Calculated properties

We ran r2SCAN+rVV10 on CuZn(OH)<sub>4</sub> (Pm, No. 6) and found that its volume of the conventional unit cell is 83.70 Å³ and its number of formula units Z is 1.
We ran r²SCAN on LiAl5S8 (F-43m) and found that its volume of the conventional unit cell (56 atoms) is 1002 Å³.
When Pb2OFCl (Cmme) is calculated with PBE, the volume of the conventional unit cell is 436.2 Å³ and the number of atoms in the cell is 20.
When TiWAl<sub>6</sub> (C2/m, No. 12) is calculated with EAM (force field) (remark: doubtful: it relaxed to a cell whose proportions differ from the given one's by over 8%), the volume of the conventional unit cell (Z = 2) is 269.2 Å³ and the volume per atom is 16.82 Å³.
We ran PBEsol on PbCd<sub>5</sub>SeS<sub>4</sub>Te (Cm, No. 8) and found that its volume of the conventional unit cell is 664.4 Å³ and its number of formula units Z is 2.
When Nb<sub>3</sub>N (C222<sub>1</sub>, No. 20) is calculated with PBEsol, the volume of the conventional unit cell is 234.1 Å³ and the number of atoms in the cell is 16.
We ran r2SCAN+U on CaCo<sub>3</sub>O(PO<sub>4</sub>)<sub>3</sub> (P2<sub>1</sub>/m, No. 11) and found that its volume of the conventional unit cell is 466.4 Å³, its number of atoms in the cell is 40 and its volume per atom is 11.66 Å³.
When W4BS (I-4m2) is calculated with PET-MAD-S 1.6 (machine-learned potential), the volume of the conventional unit cell is 169.8 Å³ and the number of formula units Z is 2.